Computed values

- In2(BF4)F (space group Cm): r²SCAN+rVV10 minimum boron–fluorine bond distance d_min 1.39 Å, minimum indium–fluorine bond distance d_min 2.15 Å
- AgGaS2 (space group P2/m): r2SCAN enthalpy of formation -0.49 eV atom⁻¹; vs measured: AgGaS2 (I-42d): formation enthalpy -302.8 kJ/mol (298 K, EMF)
- LaScPt2Al (space group I-4m2): r2SCAN theoretical energy band gap 0.00 eV
- NbMnPd6 (space group P4/mmm): r2SCAN interband part of Im ε(ω) at a photon energy of 0.5 eV 13, interband part of Im ε(ω) at a photon energy of 0.75 eV 19, interband part of Im ε(ω) at a photon energy of 1 eV 29, interband part of Im ε(ω) at a photon energy of 1.25 eV 40, interband part of Im ε(ω) at a photon energy of 1.5 eV 43, interband part of Im ε(ω) at a photon energy of 2 eV 39
- amorphous La29.1Ta5.2Zr3O62.7: r²SCAN+rVV10 (remark: a learned potential made the glass; this method failed its lab check; its conductivities tend to be low) diffuson thermal conductivity (Allen-Feldman) at 300 K 0.713 W/mK, α(300 K) 0.334 mm²/s
- brannerite-type ZnV2O6, native vanadium interstitial, in the growth limit that most favours this defect: r²SCAN with HSE06 band edges (remark: further charges may be stable) formation energy at the VBM for charge state +5 -8.58 eV, formation energy at the VBM for charge state +4 -6.85 eV, formation energy at the VBM for charge state +3 -4.70 eV, formation energy at the VBM for charge state +2 -2.74 eV
- Ti2MoCr3 (space group P4/mmm): HSE06 theoretical energy band gap 0.00 eV
- BaAl4O7 (space group C2/c), holes: HSE06 with spin–orbit coupling S (900 K, doping 1e+18 cm⁻³) 727 μV/K, S (900 K, doping 1e+19 cm⁻³) 529 μV/K, S (900 K, doping 1e+20 cm⁻³) 329 μV/K, S (900 K, doping 1e+21 cm⁻³) 118 μV/K